{"compound": "AlB4Nb", "space_group": "#191", "method": "DFT (PBEsol)", "D_calc [g/cc]": 5.14, "energy above the convex hull of competing phases [meV atom⁻¹]": 10, "density of states at the Fermi energy [per eV per atom]": 0.13}
{"compound": "Ga3La2Mn3Ni4", "space_group": "#191", "method": "r2SCAN meta-GGA", "D_calc [g/cc]": 7.37, "energy above the convex hull of competing phases [meV atom⁻¹]": 136, "crystal binding energy relative to isolated atoms [eV/atom]": 4.09, "density of states at the Fermi energy [per eV per atom]": 0.59}
{"compound": "Ag3Br6Lu", "space_group": "#10", "method": "r2SCAN+rVV10", "D_calc [g/cc]": 5.82, "energy above the convex hull of competing phases [meV atom⁻¹]": 31, "crystal binding energy relative to isolated atoms [eV/atom]": 3.35}
{"compound": "Se51Sb37S12 glass", "method": "r2SCAN+rVV10", "material density [g/cc]": 4.988, "average nearest-neighbor bond length [Å]": 2.607, "ΔE_form [eV/atom]": -0.170}
{"compound": "Se70Sb16As14 glass", "method": "r2SCAN+rVV10", "remark": "a learned potential made the glass", "material density [g/cc]": 4.76}
{"compound": "non-crystalline Ni63Ir28P9", "method": "r2SCAN meta-GGA", "remark": "a learned potential made the glass; some cells are partly ordered", "material density [g/cc]": 13.1}
{"compound": "monoclinic lanthanum orthotantalate", "method": "r2SCAN meta-GGA", "D_calc [g/cc]": 7.78, "energy above the convex hull of competing phases [meV atom⁻¹]": -54, "crystal binding energy relative to isolated atoms [eV/atom]": 7.40}
{"compound": "Ga3LuO6", "space_group": "#146", "method": "r2SCAN meta-GGA", "D_calc [g/cc]": 7.58, "energy above the convex hull of competing phases [meV atom⁻¹]": 95, "crystal binding energy relative to isolated atoms [eV/atom]": 5.45}